Task: estimate the DFT (r2SCAN) result for ScRh3Zn2 [P-3m1].
Answer: bare Drude plasma energy 5.46 eV, minimum Drude plasma frequency over polarization directions 5.20 eV, first (lowest) plasmon energy 13.51 eV, solar energy absorption of an opaque layer 43 %, visible light transmittance of a 10 nm film 26 % and spectral width of the hyperbolic regime 0.00 eV

Q: What does DFT (r2SCAN) give for Al2 Si2 Y1 [P-3m1]?
A: The bare Drude plasma energy is 4.71 eV, the minimum Drude plasma frequency over polarization directions is 1.65 eV, the first (lowest) plasmon energy is 15.50 eV, the solar energy absorption of an opaque layer is 48 %, the visible light transmittance of a 10 nm film is 27 % and the spectral width of the hyperbolic regime is 0.62 eV.

Q: What does DFT (r2SCAN) give for Cu1 Pd4 [I4/mmm]?
A: The bare Drude plasma energy is 6.09 eV, the minimum Drude plasma frequency over polarization directions is 5.70 eV, the first (lowest) plasmon energy is 7.74 eV, the LSPR quality factor −ε′/ε″ (λ = 633 nm) is 0.79, the solar energy absorption of an opaque layer is 27 % and the visible light transmittance of a 10 nm film is 24 %.

Q: What does DFT (r2SCAN) give for Au2 Fe1 Pt1 [P4mm]?
A: The bare Drude plasma energy is 6.41 eV, the minimum Drude plasma frequency over polarization directions is 6.04 eV, the first (lowest) plasmon energy is 23.20 eV, the LSPR quality factor −ε′/ε″ (λ = 633 nm) is 0.43, the solar energy absorption of an opaque layer is 32 % and the visible light transmittance of a 10 nm film is 23 %.

Q: What does DFT (r2SCAN) give for Ce1 Co1 Sb2 [P4/nmm]?
A: The bare Drude plasma energy is 3.52 eV, the minimum Drude plasma frequency over polarization directions is 1.46 eV, the first (lowest) plasmon energy is 15.60 eV, the LSPR quality factor −ε′/ε″ (λ = 633 nm) is 0.26, the solar energy absorption of an opaque layer is 44 % and the visible light transmittance of a 10 nm film is 34 %.

Q: What does r²SCAN+U give for K1 Mg4 Mn6 O15 [Im-3m]?
A: The bare Drude plasma energy is 2.42 eV, the first (lowest) plasmon energy is 1.35 eV, the extent of the optically clear region above the plasmon energy is 0.00 eV, the solar energy absorption of an opaque layer is 75 %, the visible light transmittance of a 10 nm film is 90 % and the mean interband ε″ (800–2500 nm) is 3.4.

Task: estimate the r²SCAN+rVV10 result for La6 S2 Sb1 Se3 [C2/m].
Answer: bare Drude plasma energy 3.57 eV, minimum Drude plasma frequency over polarization directions 3.13 eV, first (lowest) plasmon energy 11.41 eV, solar energy absorption of an opaque layer 51 %, visible light transmittance of a 10 nm film 68 % and spectral width of the hyperbolic regime 0.00 eV

Task: estimate the DFT (r2SCAN) result for Ga1 Na2 Pt3 [R-3m].
Answer: bare Drude plasma energy 4.99 eV, minimum Drude plasma frequency over polarization directions 4.56 eV, LSPR quality factor −ε′/ε″ (λ = 633 nm) 0.48, solar energy absorption of an opaque layer 40 %, visible light transmittance of a 10 nm film 31 % and spectral width of the hyperbolic regime 0.00 eV

Task: estimate the DFT (r2SCAN) result for Mg2PdAgAu4 [P4/mmm].
Answer: bare Drude plasma energy 7.47 eV, minimum Drude plasma frequency over polarization directions 7.19 eV, LSPR quality factor −ε′/ε″ (λ = 633 nm) 1.3, solar energy absorption of an opaque layer 24 %, visible light transmittance of a 10 nm film 38 % and spectral width of the hyperbolic regime 0.00 eV

Task: estimate the DFT (r2SCAN) result for P2 Se3 Si1 Y6 [C2/m].
Answer: bare Drude plasma energy 4.10 eV, minimum Drude plasma frequency over polarization directions 3.71 eV, first (lowest) plasmon energy 16.49 eV, solar energy absorption of an opaque layer 63 %, visible light transmittance of a 10 nm film 55 % and spectral width of the hyperbolic regime 0.00 eV

Q: What does DFT (r2SCAN) give for Au1 Zn3 [P6_3/mmc]?
A: The bare Drude plasma energy is 7.14 eV, the minimum Drude plasma frequency over polarization directions is 5.79 eV, the first (lowest) plasmon energy is 10.94 eV, the solar energy absorption of an opaque layer is 33 %, the visible light transmittance of a 10 nm film is 13 % and the spectral width of the hyperbolic regime is 0.15 eV.

Q: What does DFT (r2SCAN) give for Ge1 Ir1 Tm1 [Pnma]?
A: The bare Drude plasma energy is 2.58 eV, the minimum Drude plasma frequency over polarization directions is 2.08 eV, the first (lowest) plasmon energy is 18.59 eV, the solar energy absorption of an opaque layer is 53 %, the visible light transmittance of a 10 nm film is 31 % and the spectral width of the hyperbolic regime is 0.00 eV.

Task: estimate the r²SCAN+rVV10 result for RbYCuSe3 [P21/m].
Answer: bare Drude plasma energy 1.68 eV, minimum Drude plasma frequency over polarization directions 0.71 eV, first (lowest) plasmon energy 1.26 eV, extent of the optically clear region above the plasmon energy 0.00 eV, solar energy absorption of an opaque layer 80 % and visible light transmittance of a 10 nm film 85 %

Task: estimate the DFT (r2SCAN) result for D022 TaPd3 [I4/mmm].
Answer: bare Drude plasma energy 4.55 eV, minimum Drude plasma frequency over polarization directions 4.05 eV, first (lowest) plasmon energy 9.96 eV, interband absorption onset energy 0.49 eV, solar energy absorption of an opaque layer 47 % and visible light transmittance of a 10 nm film 16 %

Task: estimate the DFT (r2SCAN) result for Ca2 Ge2 Mg1 [P4/mbm].
Answer: bare Drude plasma energy 2.94 eV, minimum Drude plasma frequency over polarization directions 2.85 eV, first (lowest) plasmon energy 13.22 eV, solar energy absorption of an opaque layer 56 %, visible light transmittance of a 10 nm film 38 % and spectral width of the hyperbolic regime 0.00 eV

Task: estimate the DFT (r2SCAN) result for AgAu3Zn [P-1].
Answer: bare Drude plasma energy 7.40 eV, minimum Drude plasma frequency over polarization directions 6.87 eV, LSPR quality factor −ε′/ε″ (λ = 633 nm) 3.3, solar energy absorption of an opaque layer 18 %, visible light transmittance of a 10 nm film 47 % and spectral width of the hyperbolic regime 0.00 eV

Q: What does DFT (r2SCAN) give for Bi1 Mg1 Pd6 [P4/mmm]?
A: The bare Drude plasma energy is 4.01 eV, the minimum Drude plasma frequency over polarization directions is 3.85 eV, the LSPR quality factor −ε′/ε″ (λ = 633 nm) is 0.21, the solar energy absorption of an opaque layer is 38 %, the visible light transmittance of a 10 nm film is 18 % and the spectral width of the hyperbolic regime is 0.00 eV.

Q: What does r²SCAN+rVV10 give for Au1 Nb2 Se6 [C2/m]?
A: The bare Drude plasma energy is 2.18 eV, the minimum Drude plasma frequency over polarization directions is 0.69 eV, the first (lowest) plasmon energy is 20.17 eV, the solar energy absorption of an opaque layer is 62 %, the visible light transmittance of a 10 nm film is 34 % and the spectral width of the hyperbolic regime is 0.29 eV.

Q: What does DFT (r2SCAN) give for MgAuZn [P-62m]?
A: The bare Drude plasma energy is 6.12 eV, the minimum Drude plasma frequency over polarization directions is 5.99 eV, the first (lowest) plasmon energy is 9.35 eV, the LSPR quality factor −ε′/ε″ (λ = 633 nm) is 1.6, the solar energy absorption of an opaque layer is 16 % and the visible light transmittance of a 10 nm film is 22 %.

Task: estimate the DFT (r2SCAN) result for Eu1 H3 Pd1 [Pm-3m].
Answer: bare Drude plasma energy 4.79 eV, first (lowest) plasmon energy 11.94 eV, LSPR quality factor −ε′/ε″ (λ = 633 nm) 0.35, solar energy absorption of an opaque layer 44 %, visible light transmittance of a 10 nm film 67 % and mean interband ε″ (800–2500 nm) 17

Q: What does DFT (r2SCAN) give for In6 Mg5 [P-1]?
A: The bare Drude plasma energy is 7.87 eV, the minimum Drude plasma frequency over polarization directions is 7.24 eV, the first (lowest) plasmon energy is 11.38 eV, the LSPR quality factor −ε′/ε″ (λ = 633 nm) is 0.91, the solar energy absorption of an opaque layer is 19 % and the visible light transmittance of a 10 nm film is 17 %.

Task: estimate the DFT (r2SCAN) result for Pt9 Sb1 Sc2 [P4/mmm].
Answer: bare Drude plasma energy 2.76 eV, minimum Drude plasma frequency over polarization directions 2.54 eV, first (lowest) plasmon energy 12.48 eV, solar energy absorption of an opaque layer 42 %, visible light transmittance of a 10 nm film 12 % and spectral width of the hyperbolic regime 0.00 eV

Task: estimate the DFT (r2SCAN) result for La3Ag11 [Immm].
Answer: bare Drude plasma energy 3.54 eV, minimum Drude plasma frequency over polarization directions 3.00 eV, first (lowest) plasmon energy 9.03 eV, LSPR quality factor −ε′/ε″ (λ = 633 nm) 0.73, solar energy absorption of an opaque layer 34 % and visible light transmittance of a 10 nm film 37 %

Q: What does DFT (r2SCAN) give for Ba1 Ge1 Pt2 Sb1 [P2_1/m]?
A: The bare Drude plasma energy is 4.32 eV, the minimum Drude plasma frequency over polarization directions is 2.92 eV, the first (lowest) plasmon energy is 12.30 eV, the LSPR quality factor −ε′/ε″ (λ = 633 nm) is 0.55, the solar energy absorption of an opaque layer is 42 % and the visible light transmittance of a 10 nm film is 42 %.